Calculated properties

tetragonal ordered BeGe₀.₅Si₀.₅N₂ (space group I4̄) by a search for surface states (r2SCAN) (remark: may differ on a face or cut of like energy) => calculated extension of empty surface states into the gap from the conduction band edge 0.94 eV, calculated intrusion of filled surface bands into the bulk gap 0.58 eV, calculated total in-gap energy width of surface states 1.52 eV